r2SCAN+rVV10 with HSE06 band edges run on R-3m TlErS2(0001)/Pn-3m SiC2N4(100) heterointerface (remark: 4f levels left out) finished: VBM of TlErS2 relative to SiC2N4 = 2.41 eV, CBM of TlErS2 relative to SiC2N4 = -1.34 eV
r2SCAN+rVV10 run on Zn2Nb2Te5 in P1 finished: calculated VBM–CBM gap = 0.0 eV
HSE06 + spin-orbit coupling run on Bi2TeI in R-3m, no. 166, positive charge carriers (holes) finished: Seebeck coefficient at 600 K and a carrier concentration of 1e+18 cm⁻³ = 12 uV/K, Seebeck coefficient at 600 K and a carrier concentration of 1e+19 cm⁻³ = 14 uV/K, Seebeck coefficient at 600 K and a carrier concentration of 1e+20 cm⁻³ = 34 uV/K, Seebeck coefficient at 600 K and a carrier concentration of 1e+21 cm⁻³ = 15 uV/K
r2SCAN+rVV10 run on CuIn2Se4 in C2/m, no. 12 finished: mean Bader atomic volume of copper = 13.2 Å³, mean Bader atomic volume of indium = 18.8 Å³, mean Bader atomic volume of selenium = 28.4 Å³
r2SCAN meta-GGA run on La2Pd3AgAs4 in P-4m2, no. 115 finished: electric field gradient V_zz at La = 1.00 ×10²¹ V/m², electric field gradient asymmetry η at the lanthanum nucleus = 0.16, abs(C_Q) for La = 4.97 MHz, highest nuclear quadrupole resonance frequency of lanthanum = 1.06 MHz, electric field gradient V_zz at Ag = 0.85 ×10²¹ V/m², electric field gradient asymmetry η at the silver nucleus = 0.00
the Boltzmann equation for a metal (r2SCAN, scaled by Ziman's formula, with PBEsol's spin-orbit correction) run on ε-tantalum(III) nitride in P-62m, no. 189, spin-orbit: if heavy finished: ρ_ph(77 K) from Ziman's formula (r2SCAN, with any SOC correction) = 1.25 μΩ·cm
r2SCAN meta-GGA run on ZrFe2B2 in I4/mmm, no. 139 finished: mean net atomic charge of Zr from Bader analysis = 1.76 e, mean net atomic charge of Fe from Bader analysis = 0.11 e, mean net atomic charge of B from Bader analysis = -0.99 e
r2SCAN+rVV10 run on MnSnS3 in Pnma, no. 62 finished: Mn 3d orbital occupancy per atom = 5.3, normalized first moment of the occupied Mn 3d projected density of states about E_F = -3.92 eV, Sn 5s orbital occupancy per atom = 1.8, normalized first moment of the occupied Sn 5s projected density of states about E_F = -5.66 eV, Sn 5p orbital occupancy per atom = 1.8, S 3p orbital occupancy per atom = 4.6
r2SCAN meta-GGA run on GeO in P212121 finished: electron Fröhlich parameter α_e = 0.979, electron polaron binding energy = 66 meV, electron polaron effective mass = 0.68 m₀, valence-band Fröhlich constant = 1.16, hole polaron stabilization energy = 78 meV, m_pol (holes) = 1.0 m₀
r2SCAN+U+rVV10 run on K4VBr6 in R-3c, no. 167 finished: m_n* parallel to the (001) plane = 9.2 m₀, effective electron mass in the c direction = 8.9 m₀
HSE06 hybrid DFT run on AgGa3As2Se2 in P-4m2, no. 115 finished: calculated smallest direct gap = 0.95 eV, calculated energy gap including spin-orbit interaction = 0.88 eV
r2SCAN meta-GGA run on BiAlCrO6 in P42nm finished: volume per atom = 11 Å3/atom